Sc3BSb in Pm-3m / DFT (r2SCAN) / permittivity at 633 nm (ε1) 2.9 / permittivity at 633 nm (ε2) 17
SnCd in Pm-3m / RPA@r²SCAN / energy of formation 0.15 eV/atom
VMg2N3 in Cmc21, nitrogen self-interstitial, growth conditions giving the lowest defect formation energy / r²SCAN with HSE06 band edges / formation energy with Fermi level in mid gap 3.38 eV
Cs3TlHg2Br8 in P-3m1 / r²SCAN+rVV10 / energy above hull 55 meV/atom / cohesive energy 2.51 eV/atom / density 4.84 g/cm³ / formation energy with spin-orbit coupling -1.214 eV/atom
Nb2Ge in Pnma / DFT (r2SCAN) / shear modulus 101 GPa / Young's modulus 256 GPa
a-HfO2–largely disordered BaNb interface, with 2 O/nm² at the interface / r²SCAN with HSE06 band edges (remark: a learned potential made the glass; doubtful) / hole barrier 4.699 eV
MgO, iron interstitial defect, growth conditions giving the lowest defect formation energy / r²SCAN with HSE06 band edges (remark: further charges may be stable) / formation energy with Fermi level at valence band top (charge +3) 0.37 eV / formation energy with Fermi level at valence band top (charge +2) 1.74 eV / formation energy with Fermi level at valence band top (charge +1) 5.21 eV / formation energy with Fermi level at valence band top (charge 0) 10.52 eV
Hf2AgCuK2O6 in Amm2 / SevenNet-0 (machine-learned potential) / volume 16.8 Å³/atom
PdCuO3 in Cmmm / r²SCAN+U / energy above hull 0.0 meV/atom / density 6.83 g/cm³
TlKBr4 (010) surface in Pnna, outermost layer a half layer of K, subsurface Br, from the bulk band edges / hybrid DFT (HSE06) / surface ionization energy 6.78 eV
V2P4S13 in P-1 / r²SCAN+rVV10 / exfoliation energy 11.9 meV/Å²
AgGaGeO4 in I-4 / r²SCAN shifted to the HSE06 gap / refractive index at long wavelengths 1.77 / electronic permittivity 3.12 / refractive index at 589 nm 1.80 / birefringence at long wavelengths 0.026 / birefringence at 589 nm 0.028 / Abbe number 30
Ba3ZnTiWO9 in P63mc / DFT (r2SCAN) / bulk over shear modulus 2.38 / longitudinal sound speed 5.30 km/s / transverse sound speed 2.75 km/s / mean sound speed 3.08 km/s / Debye temperature 382 K / minimum lattice thermal conductivity 1.0 W/(m K)
FeMn2CrZr2 in C2/m / DFT (r2SCAN) (remark: doubtful) / net moment 0.66 μB/atom
ZnAu4Ca2Ge3 in P-4m2 / DFT (r2SCAN) / energy of formation -0.49 eV/atom
Fr2Np2O7 in C2/m / r²SCAN+U / mean Bader basin volume (Fr) 38.5 Å³ / mean Bader basin volume (Np) 14.8 Å³ / mean Bader basin volume (O) 16.3 Å³
TeSe in P1 / r²SCAN + SOC (remark: The undoped crystal's own electrons and holes change the coefficient by 10 μV/K or more up to 10¹⁸ per cm³ at 600 K and up to 10¹⁹ at 900 K, and the second set's often at heavier doping and lower temperature too. Those values hang on the gap, and on giving electrons and holes the same relaxation time. r2SCAN usually makes a gap too narrow. HSE06 gives these bands a gap of 0.86 eV) / undoped Seebeck coefficient with scattering by density of states (300 K) -705 μV/K / undoped Seebeck coefficient with scattering by density of states (600 K) -357 μV/K / undoped Seebeck coefficient with scattering by density of states (900 K) -199 μV/K
Ba3SSe2 in P-3m1 / MACE-MPA-0+D3(BJ) (machine-learned potential) / lowest optical phonon at the zone centre (negative if imaginary) 62.71 cm⁻¹
NaLa3O5 in R-3m / DFT (r2SCAN) / mean surface energy of the equilibrium shape 0.60 J/m² / share of the equilibrium shape on its main form of face 60 % / flatness of the equilibrium shape 1.78 / elongation of the equilibrium shape 1 / sphericity of the equilibrium shape 0.80 / formation energy of a 5 nm particle -3.207 eV per atom
InZr2N MAX phase / DFT (r2SCAN) / interband ε2 (3 eV) 12 / interband ε2 (5 eV) 8.3
Fe2HfSi2 (001) surface in Pbcm / DFT (r2SCAN) / surface energy 1.91 J/m2
AlCuRhTi in F-43m, neutral vacancy on the copper sublattice, 32 atoms/cell / DFT-LDA / density of states within about 0.4 eV of the Fermi level 0.742 states/eV per atom
P-3m1 Ge2Sb2Te5(0001) on P4/nmm CaHBr(001) / r²SCAN+rVV10 / work of separation 0.22 J/m² / shortest distance across 3.80 Å / interface dipole 0.04 eV
K2Np3O14Se2 in P-1 / r²SCAN+U / energy of formation -2.32 eV/atom
Ta2MnS6 in P-1 / r²SCAN+rVV10 / Curie Weiss temperature -69 K
InCuAg2 in P3m1 / DFT (PBEsol) / energy of formation 0.11 eV/atom
Li2KSb in Pmmn / the RPA on formation and cohesion (on r²SCAN's orbitals) / formation energy by the RPA -0.684 eV per atom
Mn2TeS6 in C2/m / r²SCAN+rVV10 / energy above hull 64 meV/atom / cohesive energy 3.57 eV/atom / density 3.84 g/cm³ / formation energy with spin-orbit coupling -0.465 eV/atom
CoNb4P in P4/mcc / DFT (r2SCAN) / superconducting temperature at other mu star (0.10) 4.1 K / superconducting temperature at other mu star (0.16) 1.6 K
PuBi2AgO8 in C2/m / DFT (r2SCAN) / electrons per atom (filled shells, Pu 6d) 1.6 / band centre from the Fermi level (filled shells, Pu 6d) -4.53 eV / electrons per atom (filled shells, Pu 5f) 4.8 / band centre from the Fermi level (filled shells, Pu 5f) -2.65 eV / electrons per atom (filled shells, O 2p) 4.7 / band centre from the Fermi level (filled shells, O 2p) -3.31 eV
AlGaZnTeSe3 in P1, hole carriers / HSE06 + SOC / highest power factor over relaxation time (300 K) 9.9 ×10¹⁰ W/(m K² s) / highest power factor over relaxation time (600 K) 29 ×10¹⁰ W/(m K² s) / highest power factor over relaxation time (900 K) 46 ×10¹⁰ W/(m K² s)
BiInO3 in Pna21, O vacancy, site 4a at 0.17 0.16 0.23 / r²SCAN with HSE06 band edges (remark: further charges may be stable) / transition level above valence band (+2/0) 2.33 eV / transition level below conduction band (+2/0) 1.84 eV